First-principles data

Formula; Symmetry; System; Theory; Remark; Result
Ag4 In1 Mg3; R-3m; -; r2SCAN meta-GGA; -; computed energy gap 0.00 eV
CoNi3Cu; R3m; -; r2SCAN meta-GGA; -; D(E_F) 0.89 per eV per atom
Ga2 Pd2 Sr1; I4/mmm; -; r2SCAN meta-GGA; metallic, and in good metals electrons carry most of the heat; "Pugh's ratio B/G 4.35; compressional wave velocity 3.83 km/s; transverse wave speed c_T 1.61 km/s; average elastic wave velocity v_m 1.82 km/s; Debye temperature 198 K; lower limit of lattice thermal conductivity 0.53 W m⁻¹ K⁻¹"
Au1 Br5 C3 Cl1 N1; P21/m; -; optB88-vdW; doubtful: the cell's symmetry or starting geometry may have kept it from a lower structure; computed energy gap 2.49 eV
Sc4HfGa5; P4/mmm; -; r2SCAN meta-GGA; -; heat of formation -0.59 eV atom⁻¹
B2 ScZn; -; -; r2SCAN meta-GGA; -; lowest E_f (antisite pair) 2.12 eV
La2 Pd2 Zn15; R-3m; -; r2SCAN meta-GGA; -; "magnitude of C_Q(Pd) 50.0 MHz; maximum palladium nuclear quadrupole resonance (NQR) frequency 15.0 MHz"
Ba2Ti2SnO8; C2/m; -; LDA+U; -; computed energy gap 2.92 eV
Mg2 N8 Ni1 Ti5; C2/m; -; PBEsol+DMFT at 600 K with a fixed double counting; -; share of the density of states projected onto magnetic ions at the poorer gap edge in dynamical mean-field theory (0 if there is no gap or a wide band sets it) 0.00 %
Cr2 Li3 Se6 Ti1; C2/m; -; r2SCAN meta-GGA; -; "distance to the convex hull 30 meV/atom; cohesive energy per atom 3.82 eV atom⁻¹; calculated density 4.75 g/cm^3"
B4 Nb3 Zr1; Pmm2; -; r2SCAN meta-GGA; metallic, and in good metals electrons carry most of the heat; "Pugh's ratio B/G 1.29; compressional wave velocity 8.30 km/s; transverse wave speed c_T 5.12 km/s; average elastic wave velocity v_m 5.65 km/s; Debye temperature 736 K; lower limit of lattice thermal conductivity 2.0 W m⁻¹ K⁻¹"
Mo1 S4 W1; Cmm2; Re-for-W substitution; r²SCAN+rVV10 with HSE06 band edges; further charges may be stable; photoluminescence linewidth at 300 K for recombination of a valence-band hole with the defect in charge state -1 0.23 eV
Cs2 F3 H1 Mg1; Immm; -; r²SCAN shifted to the HSE06 gap; -; "lowest photon energy with direct absorption coefficient α_dir ≥ 1 μm⁻¹ 6.34 eV; computed offset of the absorption onset above the band gap 0.61 eV; lowest photon energy with direct absorption coefficient α_dir ≥ 10 μm⁻¹ 6.53 eV; absorption coefficient at 589 nm from direct transitions 0.00 per μm; limiting efficiency of a 0.5-micrometre-thick solar cell based on the direct absorption spectrum 0.0 %"
Cu2 O5 Ru1; I4mm; -; DFT-LDA; doubtful: it includes the strain energy of another functional's geometry; heat of formation -0.81 eV atom⁻¹
Cu1 Pd1 Zn1 Zr1; F-43m; -; r2SCAN meta-GGA; -; "bare Drude plasma energy 4.65 eV; lowest plasmon energy ħω_pl 13.53 eV; solar absorptivity of the opaque material 43 %; VLT (10 nm film) 39 %; average interband ε₂ between 800 and 2500 nm 34"
CaSnO3; Cmcm; -; HSE06 hybrid DFT; -; computed smallest valence-to-conduction band gap at the same k-point 4.271 eV
K2 Pt1 (111); Fm-3m; slab thickness = 8.6 Å; HSE06 hybrid DFT; -; "average distance from each atom to its closest neighbor 3.301 Å; separation of the film's two opposite outermost atomic planes 6.561 Å; smallest interatomic separation 3.297 Å"
Ag1 Ir2 La5; I4/mcm; -; r2SCAN meta-GGA; -; "ρλ figure of merit along the worst transport axis 25.5 ×10⁻¹⁶ Ω m²; spin polarization P of the electric current -2 %"
Cr2NiRh9; P4/mmm; -; r2SCAN meta-GGA; -; V/N 13.4 Å³/atom
Al1 Mo1 O9 P2; P4/ncc; T = 300 K; r²SCAN+U; -; "a-axis phonon thermal conductivity κ_ph 1.6 W m⁻¹ K⁻¹; lattice thermal conductivity κ_l in the b direction 1.6 W m⁻¹ K⁻¹; lattice thermal conductivity along [001] 1.7 W m⁻¹ K⁻¹"
Ga6 N1 P5; P3m1; neutral vacancy on the P sublattice (site 5 of 5), 48-site supercell; r2SCAN meta-GGA; doubtful; "net spin magnetic moment per cell 0.333 μB; max. atomic spin moment m_s 0.042 μB"
Ca2 Ir1 P2; C2/m; -; r2SCAN meta-GGA; metallic, and in good metals electrons carry most of the heat; "Pugh's ratio B/G 1.93; compressional wave velocity 5.03 km/s; transverse wave speed c_T 2.79 km/s; average elastic wave velocity v_m 3.11 km/s; Debye temperature 336 K; lower limit of lattice thermal conductivity 0.78 W m⁻¹ K⁻¹"
AlPSeS3; P1; at 600 K; r2SCAN meta-GGA; -; "κ_lat 2.9 W m⁻¹ K⁻¹; lattice thermal conductivity κ_pure of isotopically pure material 3.0 W m⁻¹ K⁻¹; lattice contribution to the thermal conductivity with 100 nm grains 2.2 W m⁻¹ K⁻¹; phononic thermal diffusivity 1.8 mm²/s; ρc_v 1.66 MJ/(m³ K); specific-heat-weighted anharmonic phonon linewidth in percent of frequency 2.1"
Cd1 Ga3 P5 Sn1 (11-1); P1; -; r²SCAN+rVV10; may be polar; specific surface energy 1.05 J m-2